Computed values

Task: estimate the DFT (PBE) result for AgCu2Co2 (R3m).
Answer: cell volume (hexagonal axes) 193.2 Å³ and number of formula units Z 3

Q: What does r2SCAN+rVV10 give for Sc2TiO5 (Cmcm, No. 63)?
A: The cell volume (32 atoms) is 397.1 Å³.

Task: estimate the r2SCAN meta-GGA result for Sn2CSi5 (P-42m, No. 111).
Answer: cell volume (Z = 1) 161.8 Å³

Q: What does r2SCAN+rVV10 give for PuNi2Ga (P6_3/mmc, No. 194)?
A: The cell volume (8 atoms) is 128.3 Å³.

Task: estimate the RPBE result for Si3TiO8 (Cmmm, No. 65).
Answer: cell volume (24 atoms) 265.5 Å³ and volume per atom 11.06 Å³

Task: estimate the r2SCAN meta-GGA result for Pd3Au5 (P-4m2).
Answer: cell volume (Z = 1) 131.9 Å³

Q: What does r2SCAN meta-GGA give for Li3NiIr5Zn (Cm, No. 8)?
A: The cell volume is 264.4 Å³ and the number of formula units Z is 2.

Q: What does r2SCAN meta-GGA give for cubic double perovskite Sr2GaTaO6?
A: The cell volume is 491.6 Å³ and the number of formula units Z is 4.

Task: estimate the HSE06 hybrid DFT result for Sc2OsNi (P4/mmm, No. 123).
Answer: cell volume (4 atoms) 64.50 Å³

Task: estimate the r2SCAN meta-GGA result for SnGe3Pb6 (R3m, No. 160).
Answer: cell volume (hexagonal axes) 1057 Å³, number of formula units Z 3 and volume per atom 35.24 Å³

Q: What does r2SCAN meta-GGA give for Sr2OTe (Cmcm, No. 63)?
A: The cell volume (Z = 4) is 456.3 Å³.

Q: What does r2SCAN meta-GGA give for YPd2In2 (P2_1/m, No. 11)?
A: The cell volume is 212.9 Å³ and the number of formula units Z is 2.